1. FeB2 in P6/mmm: WC magnetic moment 0.71 μB per formula unit
2. Mn2FeCl6 in C2/m: r2SCAN+U (remark: the magnetic order is undecided) magnetic moment 14.00 μB per formula unit
3. β-AgVO3 in Cm: r2SCAN+rVV10 magnetic moment 0.00 μB per formula unit
4. Ba2FeTaO6 in Fm-3m: BLYP (remark: not the ground state) magnetic moment 4.99 μB per formula unit
5. Fe2Pd2Al in R-3m: DFT-PBEsol (remark: another spin order may be lower) magnetic moment 5.56 μB per formula unit
6. CaCrF5 in C2/c: DFT-PBE magnetic moment 0.00 μB per formula unit
7. C3H15Cl3MnNO3P in P21: r2SCAN+rVV10 magnetic moment 5.00 μB per formula unit
8. ScTiCo2 in P4/mmm: DFT-r2SCAN magnetic moment 1.07 μB per formula unit
9. CdIn6Sb4Se4 in F-43m: r2SCAN+rVV10 magnetic moment 0.00 μB per formula unit
10. ZrVCl6 in P-31c: r2SCAN+D3 magnetic moment 0.00 μB per formula unit
11. Ga3TiS6 in P-31m: r2SCAN+rVV10 (remark: the magnetic order is undecided) magnetic moment 0.00 μB per formula unit
12. MgSc6S8 in P63mc: DFT-r2SCAN magnetic moment 0.00 μB per formula unit